| compound | theory | remark | result | experimental value |
|---|---|---|---|---|
| Hg0.25Cd0.75S0.625Te0.375–Hg0.375Zn0.1875Mg0.4375S heterointerface, (001) orientation, at the in-plane lattice constant of InP | HSE06 + SOC | - | conduction band lineup (Hg0.375Zn0.1875Mg0.4375S measured from Hg0.25Cd0.75S0.625Te0.375) 0.353 eV; valence band lineup (Hg0.25Cd0.75S0.625Te0.375 measured from Hg0.375Zn0.1875Mg0.4375S) 1.072 eV; theoretical E_g(Hg0.25Cd0.75S0.625Te0.375) 0.660 eV; theoretical E_g(Hg0.375Zn0.1875Mg0.4375S) 2.085 eV | - |
| Zn0.875Mg0.125Se0.9375Te0.0625–Zn0.875Mg0.125S0.6875Te0.3125 heterointerface, (001) orientation, at the in-plane lattice constant of GaAs | HSE06 + SOC | - | conduction band lineup (Zn0.875Mg0.125S0.6875Te0.3125 measured from Zn0.875Mg0.125Se0.9375Te0.0625) 0.059 eV; valence band lineup (Zn0.875Mg0.125Se0.9375Te0.0625 measured from Zn0.875Mg0.125S0.6875Te0.3125) -0.213 eV; theoretical E_g(Zn0.875Mg0.125Se0.9375Te0.0625) 2.253 eV; theoretical E_g(Zn0.875Mg0.125S0.6875Te0.3125) 2.099 eV | - |
| β-(AlxGa1−x)2O3 (x = 0.125)–β-(AlxIn1−x)2O3 (x = 0.75) heterointerface, (001) orientation, at the in-plane lattice constant of β-Al0.5Ga1.5O3 | a dielectric-dependent hybrid + SOC | - | conduction band lineup (β-Al1.5In0.5O3 measured from β-Al0.25Ga1.75O3) 0.548 eV; theoretical E_g(β-Al0.25Ga1.75O3) 5.35 eV; theoretical E_g(β-Al1.5In0.5O3) 6.14 eV | - |
| β-Al0.25In0.25Ga1.5O3–β-Al0.5In0.25Ga1.25O3 heterointerface, (010) orientation, at the in-plane lattice constant of β-Al0.5In0.5GaO3 | a dielectric-dependent hybrid + SOC | - | conduction band lineup (β-Al0.5In0.25Ga1.25O3 measured from β-Al0.25In0.25Ga1.5O3) 0.233 eV; theoretical E_g(β-Al0.25In0.25Ga1.5O3) 4.86 eV; theoretical E_g(β-Al0.5In0.25Ga1.25O3) 5.03 eV | - |
| InP–InxGa1−xP (x = 0.625) heterointerface, (001) orientation, at the in-plane lattice constant of InP | HSE06 + SOC | - | conduction band lineup (In0.625Ga0.375P measured from InP) 0.102 eV; valence band lineup (InP measured from In0.625Ga0.375P) -0.152 eV; theoretical E_g(InP) 1.38 eV; theoretical E_g(In0.625Ga0.375P) 1.33 eV | - |
| MgS–InxGa1−xAs (x = 0.1875) heterointerface, (110) orientation, at the in-plane lattice constant of MgS | HSE06 + SOC | this method failed a lab check: barrier for electrons | conduction band lineup (In0.1875Ga0.8125As measured from MgS) -0.710 eV | - |
| β-(AlxGa1−x)2O3 (x = 0.375)–β-(AlxGa1−x)2O3 (x = 0.125) heterointerface, (001) orientation, at the in-plane lattice constant of β-Al0.25Ga1.75O3 | a dielectric-dependent hybrid + SOC | - | conduction band lineup (β-Al0.25Ga1.75O3 measured from β-Al0.75Ga1.25O3) -0.448 eV; theoretical E_g(β-Al0.75Ga1.25O3) 5.806 eV; theoretical E_g(β-Al0.25Ga1.75O3) 5.297 eV | - |
| β-AlxIn1−xGaO3 (x = 0.5)–β-Ga2O3 heterointerface, (001) orientation, at the in-plane lattice constant of β-Ga2O3 | a dielectric-dependent hybrid + SOC | - | conduction band lineup (β-Ga2O3 measured from β-Al0.5In0.5GaO3) 0.059 eV; theoretical E_g(β-Al0.5In0.5GaO3) 4.815 eV; theoretical E_g(β-Ga2O3) 5.041 eV | - |
| CdS–Hg0.5Zn0.5S0.3125Se0.6875 heterointerface, (110) orientation, at the in-plane lattice constant of InP | HSE06 + SOC | - | conduction band lineup (Hg0.5Zn0.5S0.3125Se0.6875 measured from CdS) -0.463 eV; valence band lineup (CdS measured from Hg0.5Zn0.5S0.3125Se0.6875) -0.689 eV; theoretical E_g(CdS) 2.09 eV; theoretical E_g(Hg0.5Zn0.5S0.3125Se0.6875) 0.935 eV | - |
| β-(AlxGa1−x)2O3 (x = 0.625)–β-AlGaO3 heterointerface, (010) orientation, at the in-plane lattice constant of β-Ga2O3 | a dielectric-dependent hybrid + SOC | - | conduction band lineup (β-AlGaO3 measured from β-Al1.25Ga0.75O3) -0.187 eV; theoretical E_g(β-Al1.25Ga0.75O3) 6.367 eV; theoretical E_g(β-AlGaO3) 6.116 eV | - |
| GaAs0.875Sb0.125/Al0.5Ga0.5As on GaAs(001) | HSE06 + SOC | - | conduction band lineup (Al0.5Ga0.5As measured from GaAs0.875Sb0.125) 0.394 eV; valence band lineup (GaAs0.875Sb0.125 measured from Al0.5Ga0.5As) 0.506 eV; theoretical E_g(GaAs0.875Sb0.125) 1.057 eV; theoretical E_g(Al0.5Ga0.5As) 1.956 eV | - |
| GaAs–InxAl1−xP (x = 0.5) heterointerface, (001) orientation, at the in-plane lattice constant of AlAs | HSE06 + SOC | - | conduction band lineup (In0.5Al0.5P measured from GaAs) 0.147 eV; valence band lineup (GaAs measured from In0.5Al0.5P) 0.776 eV; theoretical E_g(GaAs) 1.27 eV; theoretical E_g(In0.5Al0.5P) 2.19 eV | the interface of GaAs with In0.5Al0.5P: conduction band offset = 0.31 eV (In0.5Al0.5P's edge is the higher), valence band offset = 0.62 eV (GaAs's edge is the higher) |
| InP–In0.8125Ga0.1875As0.9375P0.0625 heterointerface, (001) orientation, at the in-plane lattice constant of InP | HSE06 + SOC | - | conduction band lineup (In0.8125Ga0.1875As0.9375P0.0625 measured from InP) -0.411 eV; valence band lineup (InP measured from In0.8125Ga0.1875As0.9375P0.0625) -0.498 eV; theoretical E_g(InP) 1.384 eV; theoretical E_g(In0.8125Ga0.1875As0.9375P0.0625) 0.475 eV | - |
| In0.5625Ga0.4375P/In0.1875Al0.8125As0.625P0.375 on In0.5625Ga0.4375P(001) | HSE06 + SOC | - | conduction band lineup (In0.1875Al0.8125As0.625P0.375 measured from In0.5625Ga0.4375P) 0.067 eV; valence band lineup (In0.5625Ga0.4375P measured from In0.1875Al0.8125As0.625P0.375) 0.109 eV; theoretical E_g(In0.5625Ga0.4375P) 1.816 eV; theoretical E_g(In0.1875Al0.8125As0.625P0.375) 1.992 eV | - |
| In0.1875Ga0.8125As0.8125P0.1875/Al0.625Ga0.375As0.6875P0.3125 on GaAs(001) | HSE06 + SOC | - | conduction band lineup (Al0.625Ga0.375As0.6875P0.3125 measured from In0.1875Ga0.8125As0.8125P0.1875) 0.245 eV; valence band lineup (In0.1875Ga0.8125As0.8125P0.1875 measured from Al0.625Ga0.375As0.6875P0.3125) 0.425 eV; theoretical E_g(In0.1875Ga0.8125As0.8125P0.1875) 1.232 eV; theoretical E_g(Al0.625Ga0.375As0.6875P0.3125) 1.903 eV | - |
| ZnxCd1−xSe (x = 0.25)–MgSe1−xTex (x = 0.25) heterointerface, (001) orientation, at the in-plane lattice constant of InP | HSE06 + SOC | - | conduction band lineup (MgSe0.75Te0.25 measured from Zn0.25Cd0.75Se) 1.14 eV; valence band lineup (Zn0.25Cd0.75Se measured from MgSe0.75Te0.25) 0.190 eV; theoretical E_g(Zn0.25Cd0.75Se) 1.51 eV; theoretical E_g(MgSe0.75Te0.25) 2.84 eV | - |